First-principles data

Er3CuSnS7 [P6_3, hexagonal], missing Er atom / hybrid DFT (HSE06) (remark: further charges may be stable; 4f levels left out) / transition level above valence band (+1/-2) 0.78 eV / transition level below conduction band (+1/-2) 1.70 eV / transition level above valence band (-2/-3) 1.21 eV / transition level below conduction band (-2/-3) 1.27 eV
polar orthorhombic zirconia, C at the Zr position / DD-RSH-CAM / transition level above valence band (+1/0) 1.70 eV / transition level below conduction band (+1/0) 4.74 eV / transition level above valence band (0/-2) 4.98 eV / transition level below conduction band (0/-2) 1.46 eV
Cu2GaBS4 [I-4, tetragonal], missing S atom / hybrid DFT (HSE06) (remark: further charges may be stable) / transition level above valence band (+2/0) 0.45 eV / transition level below conduction band (+2/0) 2.63 eV / transition level above valence band (0/-1) 1.93 eV / transition level below conduction band (0/-1) 1.15 eV / transition level above valence band (-1/-2) 2.21 eV / transition level below conduction band (-1/-2) 0.87 eV
fergusonite YNbO4 [C2/c], interstitial H / r2SCAN with HSE06 band edges (remark: further charges may be stable) / transition level above valence band (+1/-1) 3.99 eV / transition level below conduction band (+1/-1) 1.24 eV
YIn3S6 [P2_1/m, monoclinic], Fe at the In position, site 2e at 0.98 0.25 0.7 / hybrid DFT (HSE06) / transition level above valence band (+3/0) 0.33 eV / transition level below conduction band (+3/0) 1.64 eV
Cd3Te2Se [Cc], N on Se's site / r2SCAN+rVV10 with HSE06 band edges / transition level above valence band (0/-1) 0.05 eV / transition level below conduction band (0/-1) 1.42 eV
Cu4SnP10 [R3m, rhombohedral], Si at the P position, site 9b at 0.17 0.83 0.33 / r2SCAN with HSE06 band edges / transition level above valence band (0/-1) 0.02 eV / transition level below conduction band (0/-1) 1.02 eV
Cu2InAlTe4 [I-42m, tetragonal], Ni at the Cu position / DD-RSH-CAM / transition level above valence band (+1/0) 0.98 eV / transition level below conduction band (+1/0) 0.49 eV
lutetium niobate (LuNbO4) [P2/c, monoclinic], Lu self-interstitial / hybrid DFT (HSE06) (remark: further charges may be stable) / transition level above valence band (+3/+2) 3.60 eV / transition level below conduction band (+3/+2) 1.37 eV
C3H12NNaO8P2 [P-1, triclinic], missing N atom / r2SCAN+rVV10 with HSE06 band edges (remark: further charges may be stable) / transition level above valence band (+1/-1) 2.58 eV / transition level below conduction band (+1/-1) 4.09 eV
Sr7Zr(BO3)6 [R-3], Nb on Zr's site / hybrid DFT (HSE06) / transition level above valence band (+1/0) 3.15 eV / transition level below conduction band (+1/0) 2.71 eV / transition level above valence band (0/-1) 4.26 eV / transition level below conduction band (0/-1) 1.60 eV / transition level above valence band (-1/-2) 5.22 eV / transition level below conduction band (-1/-2) 0.64 eV
Mg3HgSe4 [Pmn2_1, orthorhombic], Mg self-interstitial / r2SCAN+rVV10 with HSE06 band edges (remark: further charges may be stable) / transition level above valence band (+2/+1) 1.25 eV / transition level below conduction band (+2/+1) 1.32 eV / transition level above valence band (+1/0) 1.37 eV / transition level below conduction band (+1/0) 1.20 eV
Al8SbAs7 [F-43m, cubic], Sb-on-Al antisite, site 16e at 0.62 0.62 0.62 / hybrid DFT (HSE06) (remark: further charges may be stable) / transition level above valence band (+2/+1) 0.64 eV / transition level below conduction band (+2/+1) 1.06 eV / transition level above valence band (+1/0) 1.08 eV / transition level below conduction band (+1/0) 0.61 eV
cubic yttrium oxide, C interstitial / hybrid DFT (HSE06) / transition level above valence band (0/-1) 3.73 eV / transition level below conduction band (0/-1) 1.92 eV / transition level above valence band (-1/-2) 4.57 eV / transition level below conduction band (-1/-2) 1.08 eV
BaAl2O(BO3)2 [R32, rhombohedral], Gd at the Ba position / hybrid DFT (HSE06) (remark: 4f levels left out) / transition level above valence band (+1/0) 5.42 eV / transition level below conduction band (+1/0) 0.96 eV / transition level above valence band (0/-1) 5.82 eV / transition level below conduction band (0/-1) 0.56 eV
cubic indium arsenide [F-43m, cubic], Se at the As position / r2SCAN+rVV10 with HSE06 band edges (remark: further charges may be stable) / transition level above valence band (+1/0) 0.42 eV / transition level below conduction band (+1/0) 0.00 eV
AgZnInTe3 [Cm, monoclinic], missing Ag atom / DD-RSH-CAM / transition level above valence band (0/-1) 0.03 eV / transition level below conduction band (0/-1) 1.29 eV
SrLaInO4 [Pca2_1, orthorhombic], missing Sr atom / r2SCAN with HSE06 band edges / transition level above valence band (-1/-2) 1.27 eV / transition level below conduction band (-1/-2) 3.04 eV
BaBiSbO6 [P-31c, trigonal], Sb-on-Bi antisite / r2SCAN with HSE06 band edges / transition level above valence band (+1/0) 0.91 eV / transition level below conduction band (+1/0) 2.45 eV
Ag2BeSiS4 [I-4, tetragonal], Be-on-Si antisite / DD-RSH-CAM (remark: further charges may be stable) / transition level above valence band (+1/0) 0.39 eV / transition level below conduction band (+1/0) 3.54 eV / transition level above valence band (0/-2) 1.33 eV / transition level below conduction band (0/-2) 2.59 eV
Hf3O3N2 [Cm, monoclinic], O self-interstitial / hybrid DFT (HSE06) / transition level above valence band (0/-2) 2.24 eV / transition level below conduction band (0/-2) 2.30 eV
Tb3CuSnS7 [P6_3, hexagonal], Nd at the Tb position / r2SCAN with HSE06 band edges (remark: further charges may be stable; 4f levels left out) / transition level above valence band (+1/0) 0.17 eV / transition level below conduction band (+1/0) 2.40 eV
ferroelectric orthorhombic hafnium oxide, Mn interstitial / r2SCAN with HSE06 band edges (remark: further charges may be stable) / transition level above valence band (+1/0) 4.28 eV / transition level below conduction band (+1/0) 1.80 eV / transition level above valence band (0/-1) 4.42 eV / transition level below conduction band (0/-1) 1.67 eV / transition level above valence band (-1/-2) 5.31 eV / transition level below conduction band (-1/-2) 0.77 eV
NaRhZrO4 [Imma, orthorhombic], Er at the Na position / r2SCAN with HSE06 band edges (remark: further charges may be stable; 4f levels left out) / transition level above valence band (+2/0) 1.48 eV / transition level below conduction band (+2/0) 1.60 eV
amorphous Al28.57Mg14.29O57.14, N interstitial, mean over sites / hybrid DFT (HSE06) (remark: this method failed its lab check; a learned potential made the glass) / transition level above valence band (+1/0) 2.23 eV / transition level below conduction band (+1/0) 2.95 eV / transition level above valence band (0/-1) 2.48 eV / transition level below conduction band (0/-1) 2.69 eV / transition level above valence band (-1/-2) 3.39 eV / transition level below conduction band (-1/-2) 1.79 eV
K2GeF6 [P-3m1], interstitial H / DD-RSH-CAM / transition level above valence band (+1/-1) 9.63 eV / transition level below conduction band (+1/-1) 3.84 eV
Sr2NbN3 [C2/c, monoclinic], Nb-on-Sr antisite, site 8f at 0.23 0.12 0.42 / r2SCAN with HSE06 band edges / transition level above valence band (0/-1) 3.02 eV
strontium indium sulfide (SrIn2S4) [Fddd, orthorhombic], missing Sr atom, site 8b at 0.12 0.12 0.62 / r2SCAN+rVV10 with HSE06 band edges (remark: further charges may be stable) / transition level above valence band (+2/0) 0.74 eV / transition level below conduction band (+2/0) 2.48 eV / transition level above valence band (0/-2) 1.16 eV / transition level below conduction band (0/-2) 2.06 eV
hexagonal lanthanum oxide, Si at the La position complexed with Si at the La position / PBE0 (remark: the host may rearrange around Si_La–Si_La(-2)) / transition level above valence band (0/-2) 4.95 eV
BiGaIr2S6 [P21/m], Ir on Ga's site / r2SCAN with HSE06 band edges (remark: further charges may be stable) / transition level above valence band (+1/0) 0.38 eV / transition level below conduction band (+1/0) 1.26 eV / transition level above valence band (0/-2) 1.26 eV / transition level below conduction band (0/-2) 0.38 eV / transition level above valence band (-2/-3) 1.34 eV / transition level below conduction band (-2/-3) 0.31 eV
La2Ag2O2TeSe [P4mm], F on O's site / DD-RSH-CAM / transition level above valence band (+1/0) 2.35 eV / transition level below conduction band (+1/0) 0.01 eV / transition level above valence band (0/-1) 2.36 eV / transition level below conduction band (0/-1) 0.01 eV
CsCdP3O9 [Pnma, orthorhombic], missing Cs atom / r2SCAN with HSE06 band edges (remark: further charges may be stable) / transition level above valence band (0/-1) 1.73 eV / transition level below conduction band (0/-1) 4.69 eV